Within SevenNet-l3i5 (machine-learned potential), tetragonal GeMgO3 [I4/mcm, tetragonal] is found to have a cell volume V of 198.0 Å³ and a number of atoms in the cell of 20.

monoclinic F5MnPd [C2/c, monoclinic] was studied in r2SCAN+U, where its cell volume V (28 atoms) equals 370.4 Å³.

Within SevenNet-l3i5 (machine-learned potential), rhombohedral LiNaO6Ta2 [R3, rhombohedral] is found to have a cell volume V (hexagonal axes) of 351.0 Å³ and a number of formula units Z of 3.

tetragonal Be2OTe [P-4m2, tetragonal] was studied in PET-OMat-S (machine-learned potential), where its cell volume V (4 atoms) equals 54.55 Å³.

tetragonal CuP2Sn [I-42d, tetragonal] was studied in DFT (PBE), where its cell volume V equals 345.7 Å³ and its number of atoms in the cell equals 16.

cubic BiCs2F6Rb [Fm-3m, cubic] was studied in BLYP, where its cell volume V (40 atoms) equals 983.3 Å³ and its volume per atom equals 24.58 Å³.

Within DFT (LDA), InGaS2 [Pmn21] is found to have a cell volume V (8 atoms) of 162.5 Å³ and a volume per atom of 20.31 Å³.

tetragonal AlSe2Y4 [I4/mmm, tetragonal] was studied in DFT (r2SCAN), where its cell volume V equals 364.7 Å³ and its number of atoms in the cell equals 14.

delafossite AgInO2 [R-3m] was studied in r2SCAN+rVV10, where its cell volume V (hexagonal axes) equals 174.8 Å³ and its number of atoms in the cell equals 12.

Within SevenNet-0 (machine-learned potential), tetragonal GaO2SeY [P4mm, tetragonal] is found to have a cell volume V of 85.83 Å³ and a number of formula units Z of 1.

Within DFT (PBE), orthorhombic MoW [Imma, orthorhombic] is found to have a cell volume V of 127.9 Å³ and a number of formula units Z of 4.

BaPt3Ga2 [P6/mmm] was studied in DFT (LDA), where its cell volume V equals 109.4 Å³, its number of atoms in the cell equals 6 and its volume per atom equals 18.23 Å³.